DFT results

Within r2SCAN meta-GGA, SnPd6Ba2As (#166) is found to have an energy above the ground-state hull of 33 meV atom⁻¹, an atomisation energy per atom of 4.17 eV atom⁻¹, a DOS(E_F) of 0.43 per eV per atom, a Sommerfeld parameter γ from the bare DOS at E_F of 10.1 mJ/(mol K²), a D_calc of 7.99 g/cc and an energy of formation including the spin-orbit interaction of -0.681 eV atom⁻¹.
TaTiN3 (#12) was studied in PET-MAD, harmonic, at constant volume, on a structure that the potential relaxed and DFT didn't, where its harmonic heat capacity at 298 K by a learned potential equals 89.5 J/(mol K).